First-principles data

Within r²SCAN, glassy zirconium silicon oxide (Zr0.74Si0.26O2) (remark: a learned potential made the glass) is found to have a static relative permittivity of 16.616.

Within r²SCAN, amorphous Zr54Ba46 oxide (remark: a learned potential made the glass) is found to have a static relative permittivity of 18.035.

Within r²SCAN, glassy IGTO (In:Sn:Ga = 37:32:31) (remark: a learned potential made the glass) is found to have a static relative permittivity of 15.488.

glassy AlSiON (20 at.% Al, 20 at.% Si, 39.6 at.% O and 20.4 at.% N) was studied in r²SCAN (remark: a learned potential made the glass), where its static relative permittivity equals 7.78.

Within r²SCAN, amorphous Ge21P6Se65S8 (remark: a learned potential made the glass) is found to have a static relative permittivity of 7.609.

glassy hafnium silicon tantalum lanthanum oxide (Si/(Hf+Si+Ta+La) = 0.23, Ta/(Hf+Si+Ta+La) = 0.11, La/(Hf+Si+Ta+La) = 0.07) was studied in r²SCAN (remark: a learned potential made the glass), where its static relative permittivity equals 14.377.

amorphous Si53Al47 oxynitride with 29% N was studied in r²SCAN (remark: a learned potential made the glass), where its static relative permittivity equals 7.339.

Within r²SCAN, glassy hafnium titanium silicon yttrium oxide (Ti/(Hf+Ti+Si+Y) = 0.29, Si/(Hf+Ti+Si+Y) = 0.17, Y/(Hf+Ti+Si+Y) = 0.17) (remark: a learned potential made the glass) is found to have a static relative permittivity of 17.315.

Within r²SCAN, amorphous Ti75La25 oxide (remark: a learned potential made the glass) is found to have a static relative permittivity of 26.618.

Within r²SCAN, glassy aluminum silicon titanium oxide (Si/(Al+Si+Ti) = 0.16, Ti/(Al+Si+Ti) = 0.05) (remark: a learned potential made the glass) is found to have a static relative permittivity of 8.594.

glassy SiCaON (33.8 at.% Si, 10.1 at.% Ca, 12.9 at.% O and 43.2 at.% N) was studied in r²SCAN (remark: a learned potential made the glass), where its static relative permittivity equals 10.497.

glassy niobium tantalum oxide (Nb0.51Ta0.49O2.5) was studied in r²SCAN (remark: a learned potential made the glass), where its static relative permittivity equals 22.280.

amorphous Hf53Al39Nb8 oxide was studied in r²SCAN (remark: a learned potential made the glass), where its static relative permittivity equals 14.938.

Within r²SCAN, glassy silicon calcium magnesium oxide (Ca/(Si+Ca+Mg) = 0.36, Mg/(Si+Ca+Mg) = 0.09) (remark: a learned potential made the glass) is found to have a static relative permittivity of 7.930.

glassy aluminum sodium silicon oxide (Na/(Al+Na+Si) = 0.21, Si/(Al+Na+Si) = 0.05) was studied in r²SCAN (remark: a learned potential made the glass), where its static relative permittivity equals 7.244.